Q: What does r2SCAN give for ordered Ta0.5Nb0.5Pd2 (Pmmm)?
A: The plasma frequency is 5.57 eV, the Fermi-surface rms average of vF is 5.63 ×10⁵ m/s, the product of resistivity and mean free path is 9.40 ×10⁻¹⁶ Ω m², the ħω_p,min is 3.94 eV, the ωp,max is 6.59 eV and the resistivity–mean free path product along the best axis is 6.70 ×10⁻¹⁶ Ω m².

Task: estimate the r²SCAN+rVV10 result for La5Zn2O2 (Ima2).
Answer: plasma frequency 1.78 eV, Fermi-surface rms average of vF 2.43 ×10⁵ m/s, product of resistivity and mean free path 40.5 ×10⁻¹⁶ Ω m², ħω_p,min 1.54 eV, ωp,max 1.99 eV and resistivity–mean free path product along the best axis 30.9 ×10⁻¹⁶ Ω m²

Q: What does r2SCAN give for HfTi2 (P6/mmm)?
A: The plasma frequency is 2.60 eV, the Fermi-surface rms average of vF is 2.96 ×10⁵ m/s, the product of resistivity and mean free path is 22.9 ×10⁻¹⁶ Ω m², the ħω_p,min is 2.52 eV, the ωp,max is 2.74 eV and the resistivity–mean free path product along the best axis is 20.9 ×10⁻¹⁶ Ω m².

Task: estimate the r2SCAN result for CmFeC2 (Amm2).
Answer: plasma frequency 0.71 eV, Fermi-surface rms average of vF 1.63 ×10⁵ m/s, product of resistivity and mean free path 170 ×10⁻¹⁶ Ω m², ħω_p,min 0.53 eV, ωp,max 0.84 eV and resistivity–mean free path product along the best axis 123 ×10⁻¹⁶ Ω m²

Task: estimate the r2SCAN result for ScRhPdPt (Pmmm).
Answer: plasma frequency 5.36 eV, Fermi-surface rms average of vF 4.11 ×10⁵ m/s, product of resistivity and mean free path 7.56 ×10⁻¹⁶ Ω m², ħω_p,min 5.12 eV, ωp,max 5.51 eV and resistivity–mean free path product along the best axis 6.86 ×10⁻¹⁶ Ω m²

Q: What does r2SCAN give for ordered VW1.5Mo1.5 (Immm)?
A: The plasma frequency is 6.29 eV, the Fermi-surface rms average of vF is 6.96 ×10⁵ m/s, the product of resistivity and mean free path is 9.63 ×10⁻¹⁶ Ω m², the ħω_p,min is 5.56 eV, the ωp,max is 6.64 eV and the resistivity–mean free path product along the best axis is 8.59 ×10⁻¹⁶ Ω m².

Q: What does r2SCAN give for Pd3CuAg (P-1)?
A: The plasma frequency is 3.49 eV, the Fermi-surface rms average of vF is 2.72 ×10⁵ m/s, the product of resistivity and mean free path is 14.6 ×10⁻¹⁶ Ω m², the ħω_p,min is 3.05 eV, the ωp,max is 3.89 eV and the resistivity–mean free path product along the best axis is 13.5 ×10⁻¹⁶ Ω m².

Task: estimate the r2SCAN result for Ca2Cu2Al3 (C2/m).
Answer: plasma frequency 4.66 eV, Fermi-surface rms average of vF 6.47 ×10⁵ m/s, product of resistivity and mean free path 16.4 ×10⁻¹⁶ Ω m², ħω_p,min 4.01 eV, ωp,max 5.01 eV and resistivity–mean free path product along the best axis 14.4 ×10⁻¹⁶ Ω m²

Q: What does r2SCAN give for Ca2Pd4GeSb3 (P-4m2)?
A: The plasma frequency is 4.72 eV, the Fermi-surface rms average of vF is 6.31 ×10⁵ m/s, the product of resistivity and mean free path is 14.7 ×10⁻¹⁶ Ω m², the ħω_p,min is 4.32 eV, the ωp,max is 4.91 eV and the resistivity–mean free path product along the best axis is 13.3 ×10⁻¹⁶ Ω m².

Task: estimate the r2SCAN result for SrAuSn2 (P21/m).
Answer: plasma frequency 4.05 eV, Fermi-surface rms average of vF 7.57 ×10⁵ m/s, product of resistivity and mean free path 23.9 ×10⁻¹⁶ Ω m², ħω_p,min 2.27 eV, ωp,max 4.94 eV and resistivity–mean free path product along the best axis 17.0 ×10⁻¹⁶ Ω m²

Q: What does r2SCAN give for Y4ZnSn3 (Pmm2)?
A: The plasma frequency is 2.55 eV, the Fermi-surface rms average of vF is 3.27 ×10⁵ m/s, the product of resistivity and mean free path is 27.0 ×10⁻¹⁶ Ω m², the ħω_p,min is 1.61 eV, the ωp,max is 3.33 eV and the resistivity–mean free path product along the best axis is 16.4 ×10⁻¹⁶ Ω m².

Task: estimate the r2SCAN result for ordered Hf0.5Ti0.5Ni (R-3m).
Answer: plasma frequency 2.83 eV, Fermi-surface rms average of vF 3.10 ×10⁵ m/s, product of resistivity and mean free path 20.2 ×10⁻¹⁶ Ω m², ħω_p,min 2.56 eV, ωp,max 2.95 eV and resistivity–mean free path product along the best axis 18.9 ×10⁻¹⁶ Ω m²